crystal & symmetry & method & result \\
\hline
tetragonal strontium cerium tantalum nitride (Sr$_2$CeTa$_2$N$_6$) & I4/mmm & r²SCAN & energy above hull 0.0 meV/atom; cohesive energy 6.28 eV/atom; density 7.71 g/cm³; formation energy with spin-orbit coupling -1.534 eV/atom \\
rhombohedral rubidium lithium plutonium oxide (Rb$_2$Li$_2$PuO$_6$) & R$\bar{3}$m & HSE06 & computed least direct gap 2.49 eV \\